Compound; Symmetry; System; Method; Remark; Result
orthorhombic strontium magnesium arsenide (Sr2MgAs2); Cmc21; substitutional C impurity at the As site, site 4a at 0 0.17 0.73; r²SCAN+rVV10 with HSE06 band edges; -; free-to-bound emission linewidth at 300 K (electron capture in charge state 0) 0.35 eV
monoclinic LuHO2; P21/m; on the lattice of DyHO2; HSEsol; -; calculated direct band gap 5.273 eV
monoclinic CuTe2Br; P21/c; p-type carriers; HSE06+SOC; -; "maximum power factor divided by relaxation time at 300 K 11 ×10¹⁰ W/(m K² s); maximum power factor divided by relaxation time at 600 K 21 ×10¹⁰ W/(m K² s); maximum power factor divided by relaxation time at 900 K 26 ×10¹⁰ W/(m K² s)"
amorphous Zr–Ta–O (22.2 at.% Zr, 9.5 at.% Ta and 68.3 at.% O); -; -; r²SCAN+rVV10; a learned potential made the glass; "mass per unit volume 6.249 g/cm³; modulus of elasticity in tension 105.779 GPa; average cation coordination 6.315; bond length (mean) 2.086 Å; formation energy -3.439 eV per atom"
La2N2S; C2/c; -; r²SCAN+SOC; The undoped crystal's own electrons and holes change the coefficient by 10 μV/K or more up to 10¹⁹ per cm³ at 900 K, and the second set's often at heavier doping and lower temperature too. Those values hang on the gap, and on giving electrons and holes the same relaxation time. r2SCAN usually makes a gap too narrow. HSE06 gives these bands a gap of 1.26 eV; "intrinsic Seebeck coefficient at 600 K with DOS scattering -395 μV/K; intrinsic Seebeck coefficient at 900 K with DOS scattering -88 μV/K"
rhombohedral magnesium indium telluride (MgIn2Te4); R-3m; -; r²SCAN+rVV10; -; "energy cost of exfoliation per unit area (ΔE_exf) 14.9 meV/Å²; layer exfoliation energy (ΔE_exf) 35 meV atom⁻¹; interlayer binding energy for an energetically more favourable stacking 15.1 meV/Å²"
monoclinic SnHgAg2S3Se; Cm; -; vdW-DF3-opt1; -; heat of formation -0.26 eV per atom
hexagonal Sr-Fe-Al compound SrFeAl9; P63/mmc; -; DFT (r2SCAN); -; "C11 96.1 GPa; C12 54.7 GPa; C13 61.5 GPa; C33 166 GPa; C44 64.4 GPa"